First-principles data

## tetragonal AgAl₂Se₄ (I-4, #82)
r²SCAN+rVV10 results
mean Bader charge (Ag): 0.39 e
mean Bader charge (Al): 2.22 e
mean Bader charge (Se): -1.20 e

## orthorhombic RhPtAl₂ (Pmmm, #47)
r²SCAN+SOC results
density of states within about 0.2 eV of the Fermi level: 0.268 states/eV per atom
mean Fermi velocity: 7.845 10⁵ m/s